DFT results

La₃FeO₇ (#63) by r²SCAN+U -> elastic stiffness C44 49.1 GPa, elastic stiffness C55 57.0 GPa, elastic stiffness C66 52.6 GPa
La6CoBi2 (Amm2) by r²SCAN+rVV10 -> density of states at the Fermi level with spin-orbit coupling 0.65 per eV per atom
HfSe₂ (#164) by phonons at Γ and the response to a field (r²SCAN+rVV10) -> zero-frequency dielectric constant ε(0) given to AMSET 31.3, ħω_po 26 meV
Ba₂LaSbO₆ (#148), 300 K by r2SCAN -> lattice thermal conductivity along the a axis within a single 100 nm grain 1.1 W/m·K, grain-interior phonon thermal conductivity parallel to b at 100 nm grain size 1.1 W/m·K, grain-interior phonon thermal conductivity parallel to c at 100 nm grain size 1.2 W/m·K
Bi₆SnSe₁₀ (#166) by r²SCAN+rVV10 -> density-of-states mass of conduction electrons 0.23 m_e, conduction band effective density of states Nc at 300 K 2.8e+18 per cm³, CB1–CB2 separation 0.06 eV, hole effective mass 1.2 m_e, mh* (DOS) 0.73 m_e, effective density of states in the valence band at 300 K 1.6e+19 per cm³
MnAg₃Au₆ (#2) by r2SCAN -> mean Bader basin volume V_Bader of Mn 11.5 Å^3, mean Bader basin volume V_Bader of Ag 15.7 Å^3, mean Bader basin volume V_Bader of Au 19.0 Å^3
TaWMo2N4 (C2), neutral Mo vacancy (site 2 of 2), 24-atom cell by PBEsol -> density of states within about 0.4 eV of the Fermi energy 0.314 states/eV per atom
BaCa₇Mg₅ (#44) by r2SCAN -> shear elastic modulus 10.8 GPa, elastic modulus 27.8 GPa, Poisson ratio 0.29, calculated density 1.91 g/cm3, K 21.8 GPa, universal elastic anisotropy index 0.65
C₁₀H₁₄Cl₆S₂Sb₂ (#14), 121Sb Mössbauer spectroscopy by r²SCAN+rVV10 -> Sb Mössbauer shift δ (w.r.t. InSb) -7.06 mm/s, Sb Mössbauer quadrupole coupling constant e²qQ 8.04 mm/s, Sb-site Vzz -18.3 ×10²¹ V/m², (Vxx − Vyy)/Vzz at the Sb site 0.49
LuNbS₂O₂ (#5) by PBEsol (remark: doubtful) -> average high-frequency dielectric constant 9.848, static refractive index n(0) averaged over directions 3.138
SmRuGe (#129), 99Ru Mössbauer spectroscopy by r2SCAN -> ruthenium isomer shift referenced to metallic ruthenium -0.39 mm/s, Ru Mössbauer quadrupole coupling constant e²qQ 0.33 mm/s, Ru-site Vzz 4.23 ×10²¹ V/m², (Vxx − Vyy)/Vzz at the Ru site 0.00
C₇H₄BrN₃O₂ (#14) by r²SCAN+rVV10 -> E_form -0.01 eV per atom